Computed values

[r²SCAN] ZrRhAs (F-43m): cell volume (Z = 4) = 223.9 Å³
[MACE-MPA-0 (machine-learned potential)] TaIrCoAl (R3m): cell volume (hexagonal axes, 12 atoms) = 170.6 Å³, volume per atom = 14.22 Å³
[r²SCAN] Ta₆NbW₂ (C2/m): cell volume (18 atoms) = 315.4 Å³, volume per atom = 17.52 Å³
[GGA-PBEsol] AgHg₂BS₄ (Pmn2₁): cell volume = 322.8 Å³, number of formula units Z = 2, volume per atom = 20.18 Å³
[PBE+U] Pb₂FeB₂O₆ (P2₁/c): cell volume (Z = 2) = 302.9 Å³, volume per atom = 13.77 Å³
[GGA-PBE] cubic niobium mononitride: cell volume (8 atoms) = 87.22 Å³
[SevenNet-0 (machine-learned potential)] SnPbS₂ (P4/mmm): cell volume = 103.8 Å³, number of atoms in the cell = 4
[GGA-PBEsol] LiAgZnIn (F-43m): cell volume = 266.0 Å³, number of atoms in the cell = 16
[MACE-MPA-0 (machine-learned potential)] Mn₂TeSe (P3m1): cell volume = 237.3 Å³, number of formula units Z = 2
[r²SCAN] HgAl2S4 (I-4): cell volume (Z = 2) = 318.6 Å³
[r²SCAN] ZnMnS₂ (P4̄m2): cell volume (Z = 1) = 81.72 Å³
[GGA-PBEsol] TaWC₂ (P6̄m2): cell volume (Z = 1) = 43.05 Å³
[GFN1-xTB (tight binding)] CSi₁₁ (Pmm2): cell volume (Z = 1) = 238.4 Å³, volume per atom = 19.87 Å³
[r²SCAN] CoNi2PtSi8 (P4/mmm): cell volume (12 atoms) = 162.4 Å³
[r²SCAN] In₂Cu (C2/c): cell volume (12 atoms) = 243.4 Å³
[DFT-LDA] K₂HgGeSe₄ (I4̄2m): cell volume = 406.0 Å³, number of atoms in the cell = 16
[r²SCAN] Ba₇Hf₆TiO₂₁ (R3̄): cell volume (hexagonal axes) = 1502 Å³, number of atoms in the cell = 105, volume per atom = 14.30 Å³
[MACE-MPA-0 (machine-learned potential)] LiNbS₃ (R3c): cell volume (hexagonal axes) = 589.0 Å³, number of atoms in the cell = 30, volume per atom = 19.63 Å³
[MACE-MPA-0 (machine-learned potential)] MnAs (P63/mmc): cell volume (Z = 2) = 66.00 Å³
[rVV10] PbSiBi₂ (R3m): cell volume (hexagonal axes) = 421.0 Å³, number of formula units Z = 3, volume per atom = 35.08 Å³
[r²SCAN] BiCu₂O₄ (I4₁/a): cell volume (Z = 4) = 324.5 Å³
[GGA-PBE] SbAsO3 (F-43m): cell volume = 1613 Å³, number of atoms in the cell = 80, volume per atom = 20.16 Å³
[r2SCAN+D4] P2S18 (C2): cell volume = 1109 Å³, number of atoms in the cell = 40
[r²SCAN] UHfN₂ (I4₁/amd): cell volume = 210.2 Å³, number of atoms in the cell = 16, volume per atom = 13.14 Å³